Computed values

Hg2Zn3Se5 (R3m) was studied in DFT (PBEsol), where its cell volume (hexagonal axes) equals 744.8 Å³ and its number of formula units Z equals 3.
LaNi2S6Sr (Fm-3m) was studied in DFT (PBEsol), where its cell volume (40 atoms) equals 728.5 Å³.
Within r2SCAN meta-GGA, Co3Se4 (Cmce) is found to have a cell volume of 462.0 Å³ and a number of atoms in the cell of 28.
MgOZn3 (Pm-3m) was studied in HSEsol+SOC, where its cell volume (5 atoms) equals 75.49 Å³.
Within rev-vdW-DF2, MoNbS4 (R3m) is found to have a cell volume (hexagonal axes) of 331.0 Å³, a number of atoms in the cell of 18 and a volume per atom of 18.39 Å³.
Within r2SCAN meta-GGA, CoSSb (P213) is found to have a cell volume (Z = 4) of 198.4 Å³.
Within SevenNet-l3i5 (machine-learned potential), AlIn3O6 (R3) is found to have a cell volume (hexagonal axes, 30 atoms) of 358.6 Å³.
Within MS2, LiRhSbY (F-43m) is found to have a cell volume of 286.1 Å³ and a number of formula units Z of 4.
Within optB86b-vdW, As4CdGa4S (R3m) is found to have a cell volume (hexagonal axes, Z = 3) of 706.2 Å³.
OSZr (Pnma) was studied in HSE06+D3(BJ), where its cell volume equals 189.8 Å³, its number of atoms in the cell equals 12 and its volume per atom equals 15.81 Å³.
Bi2O12Si3Sr3 (Ia-3d) was studied in r2SCAN meta-GGA, where its cell volume equals 2202 Å³ and its number of formula units Z equals 8.
Sr3CoFe2O6 (P4/mmm) was studied in DFT (PBE), where its cell volume (Z = 1) equals 161.8 Å³.